DFT results

compound & symmetry & case & functional & remark & result \\
\hline
CmBr$_{3}$ & #63 & - & r2SCAN+rVV10 & - & volume per atom 29.2 A^3/atom \\
V$_{2}$Cr$_{2}$MgS$_{8}$ & #44 & temperature: 300 K & r2SCAN & - & frequency at 50% cumulative lattice thermal conductivity for 100 nm grains 58 cm^-1; frequency at 90% cumulative lattice thermal conductivity for 100 nm grains 158 cm^-1 \\
NiYSiN & #129 & (100) surface plane, 7.2 Å thick film & HSE06 & doubtful: it includes the strain energy of another functional's geometry & specific surface energy 1.75 J m⁻² \\
BiAc$_{2}$K$_{3}$S$_{6}$ & #12 & - & HSE06 & - & theoretical smallest direct gap 3.96 eV; theoretical band gap with SOC 3.17 eV; theoretical E$_{g}$^dir (with SOC) 3.21 eV \\
AlCo$_{2}$Si & #225 & (110) biaxial strain, ε$_{∥}$ = +1.6%, ε$_{⊥}$ = 0 & MACE-MPA-0 (machine-learned potential) & - & lowest zone-center optical phonon frequency (negative if imaginary) 202.8 cm^-1 \\
WHf$_{15}$O$_{32}$ & #1 & - & r2SCAN & - & shear elastic modulus 104 GPa; elastic modulus 268 GPa \\
LiH2Cl & Amm2 & - & r2SCAN+rVV10 & - & nearest-neighbour spacing d(H–H) 0.75 Å; first-neighbor distance r(Li–Cl) 2.28 Å \\
ZnSiAs2 & R3m & at 300 K & r2SCAN & - & third-order force as a percentage of the second-order force for classical thermal displacements 18; 4ph percentage of the scattering rate of heat-carrying modes 11; percent of lattice heat conduction due to interband phonon tunneling 0.00 \\